DFT results

We ran r2SCAN+rVV10 on C₆H₁₃NO₂ [P1] and found that its mean C Bader volume is 7.6 Å³, its mean H Bader volume is 5.8 Å³, its mean O Bader volume is 15.7 Å³ and its mean N Bader volume is 12.0 Å³. We ran r2SCAN+rVV10 on P-3m1 NiTe2(0001) on P63mc CdBr2(0001) [4H polytype] (remark: this method failed a lab check: work of separation) and found that its work of interfacial separation is 0.259 J/m². When SrCd₂As₂ [P3̄m1] is calculated with r2SCAN+rVV10, the specific heat at constant volume at 298 K is 0.261 J g⁻¹ K⁻¹. We ran r²SCAN on Ti2GaAl [Fm-3m] and found that its density is 5.07 g/cm³, its formation energy ΔE_cp relative to the most competing phases is 183 meV per atom, its cohesive energy is 4.26 eV per atom and its density of states at the Fermi energy is 1.08 per eV per atom. When La₃FeIn₃Ge₂ [P6̄2m] is calculated with r²SCAN, the formation energy is -0.64 eV per atom. We ran rVV10 on V₂ReS₄Se₂ [P3m1] and found that its formation energy is -0.67 eV per atom. We ran DFT-LDA on CoPt₄Ni [P4/mmm] (+2.25% strain along the [100] axis, no transverse cell relaxation) and found that its magnetic moment per atom is 0.62 μB/atom. When Ba3RhPd [P21/m] is calculated with r²SCAN, the ρλ along the worst axis is 45.1 ×10⁻¹⁶ Ω m² and the spin polarization P of the electric current is 12 %.